Computed values

[LDA] Y2S3 (space group C2/m): cell volume = 477.7 Å³, number of formula units Z = 4
[GGA-PBEsol] half-Heusler VRuSb (space group #216): cell volume V = 213.0 Å³, number of formula units Z = 4
[r²SCAN] monoclinic Ti2CN (space group #12): unit cell volume = 157.3 Å³, number of atoms in the cell = 16
[r²SCAN] cubic ZnAu2Sn (space group #225): volume of the conventional unit cell (16 atoms) = 302.7 Å³
[r2SCAN+rVV10] tetragonal PdPt4Ni3 (space group #139): volume of the conventional unit cell = 216.1 Å³, number of formula units Z = 2
[HSE06] orthorhombic YbAuIn2 (space group #63): cell volume (Z = 4) = 382.1 Å³
[HSE06] AgPbCl3 (space group Pm): cell volume V = 168.9 Å³, number of formula units Z = 1
[r2SCAN+rVV10] tetragonal CoCu2SiSe4 (space group #121) (remark: not the ground state): volume of the unit cell (Z = 2) = 327.7 Å³
[r²SCAN] orthorhombic Y3Au2Ga9 (space group #71): conventional cell volume = 526.7 Å³, number of formula units Z = 2
[r2SCAN+SOC] rhombohedral Zr2CO (space group #166): cell volume (hexagonal axes) = 151.9 Å³, number of formula units Z = 3
[LAK] tetragonal Hf3Zn2Sn (space group #123): conventional cell volume (6 atoms) = 118.9 Å³
[r²SCAN] triclinic LaVN3 (space group #1): unit cell volume (Z = 2) = 128.8 Å³
[PET-OMat-S (machine-learned potential)] tetragonal AgInSi (space group #107): unit cell volume = 119.0 Å³, number of formula units Z = 2
[MS2] trigonal Cs3Sb2Br9 (space group #164): conventional cell volume (14 atoms) = 542.2 Å³, volume per atom = 38.73 Å³
[r²SCAN] V2NbSi2 (space group P4/mbm): volume of the unit cell = 139.8 Å³, number of formula units Z = 2
[r²SCAN] hexagonal Cu6CoNi (space group #187): unit cell volume = 90.17 Å³, number of formula units Z = 1